When Ti3GaC (#221) is calculated with hybrid DFT (HSE06), the formation energy is -0.73 eV/atom.

When Li4FeNbTe2O12 (P1) is calculated with hybrid DFT (HSE06), the sizes of the largest moments within atomic spheres (Fe) is 4.02 μB.

When Ge3Si4C3 (#160) (ε_[11-20] = +1.5%, uniaxial) is calculated with DFT (r2SCAN), the mean transverse strain is -0.279 %.

We ran DFT (r2SCAN) on CoAuSb2 (#164) and found that its absorption of a small sphere in water (400 to 700 nm) is 13 μm²/μm³ and its absorption of a small sphere in water (700 to 1350 nm) is 4.8 μm²/μm³.

When SrRu2O8 (#148) is calculated with DFT (r2SCAN), the calculated band gap is 0.00 eV.

When BaSr2PbSb2O (#107) is calculated with DFT (LDA) (remark: doubtful: the cell and its end members may not have kept one structure), the energy of mixing from BaSr3Sb2O and BaPb3Sb2O in the I4mm structure is -40.55 meV/atom.

When Sc3Ni2Cd (#123) is calculated with MS1, the volume is 17.7 Å³/atom.

When Li5Cr6O12 (#15) is calculated with hybrid DFT (HSE06), the mean altermagnetic splitting in HSE06 is 0.045 eV.